Calculations on LaRhGa4 [Pmma] with r²SCAN yield a heat of formation of -0.68 eV per atom.
With r²SCAN+rVV10, we obtain for B2 O6 Pu1 [C2, no. 5] a heat of formation of -2.66 eV per atom.
With r²SCAN, we obtain for Co2 In1 Mn1 N1 [P4/mmm, no. 123] a heat of formation of -0.10 eV per atom.
With r²SCAN+rVV10, we obtain for ordered Cd0.5Zn0.5P2 [Pc, no. 7] a heat of formation of -0.23 eV per atom.
Calculations on ordered In0.5Ga0.5Te [P3m1, no. 156] with r²SCAN+D3(BJ) yield a heat of formation of -0.41 eV per atom.
Calculations on Cu6NbO8 [F222] with r²SCAN+U yield a heat of formation of -1.16 eV per atom.
With r²SCAN, we obtain for Cu4 Ge4 Lu3 [Immm, no. 71] a heat of formation of -0.64 eV per atom.
Calculations on Cu5 Fe3 [I4/mmm, no. 139] with r²SCAN yield a heat of formation of 0.17 eV per atom.
Calculations on Ge1 In2 Te4 [P21, no. 4] with r²SCAN+rVV10 yield a heat of formation of -0.29 eV per atom.
With rev-vdW-DF2, we obtain for ordered Zr0.75Hf0.25Se0.5Te1.5 [P2/m, no. 10] a heat of formation of -0.99 eV per atom.
With r²SCAN, we obtain for Be4 Co1 [I4/m, no. 87] a heat of formation of -0.15 eV per atom.
With r²SCAN, we obtain for Ca2 La2 Pd1 Pt2 [C2/m, no. 12] a heat of formation of -0.88 eV per atom.
With r²SCAN+U, we obtain for Mn2 Mo1 O6 [P-1, no. 2] a heat of formation of -1.98 eV per atom.
Calculations on N2 Sb1 Se2 [C2/m, no. 12] with r²SCAN+rVV10 yield a heat of formation of -0.11 eV per atom.
With r²SCAN, we obtain for Ta2Ga3As [Amm2] a heat of formation of -0.26 eV per atom.
With r²SCAN, we obtain for PtGeSi [F-43m] a heat of formation of 0.04 eV per atom.
Calculations on As3 Na5 Sn1 [P21/c, no. 14] with r²SCAN yield a heat of formation of -0.56 eV per atom.
Calculations on Ac1 Cl5 Li1 Rb1 [C2/c, no. 15] with r²SCAN+rVV10 yield a heat of formation of -2.48 eV per atom.
Calculations on Hf2 Se6 Ta1 [R-3, no. 148] with OFR2 (remark: doubtful: it includes the strain energy of another functional's geometry) yield a heat of formation of -1.22 eV per atom.
Calculations on As2 Mg1 [C2/m, no. 12] with r²SCAN+rVV10 yield a heat of formation of -0.11 eV per atom.
Calculations on Ag2 Ba2 S2 Se1 [C2/m, no. 12] with LDA yield a heat of formation of -1.34 eV per atom.
Calculations on Be1 Ga1 Ni2 [Fm-3m, no. 225] with r²SCAN yield a heat of formation of -0.37 eV per atom.
Calculations on CaAl2Ge2O8 [P-3] with r²SCAN+D3(BJ)-ATM yield a heat of formation of -2.68 eV per atom.
Calculations on RbAg3Te2 [P-3m1] with PBEsol yield a heat of formation of -0.27 eV per atom.
With MS2, we obtain for B2 Cs1 Nb1 O6 [Pmn21, no. 31] a heat of formation of -2.57 eV per atom.
Calculations on A15 Nb3Rh with TPSS (remark: doubtful: it includes the strain energy of another functional's geometry) yield a heat of formation of -0.24 eV per atom.
Calculations on O4 Rb5 Y1 [Pmmn, no. 59] with r²SCAN yield a heat of formation of -1.81 eV per atom.
Calculations on Br3 H1 La2 [C2/m, no. 12] with r²SCAN+rVV10 yield a heat of formation of -1.72 eV per atom.
With r²SCAN, we obtain for Ba2Ti3O8 [C2/m] a heat of formation of -3.32 eV per atom.
With r²SCAN, we obtain for Al4 Cu2 Ni1 [I4/mmm, no. 139] a heat of formation of -0.30 eV per atom.
Calculations on N2 Np1 U1 [R-3m, no. 166] with r²SCAN yield a heat of formation of -1.55 eV per atom.
Calculations on NaSrSb [P63/mmc] with SCAN+rVV10 yield a heat of formation of -0.87 eV per atom.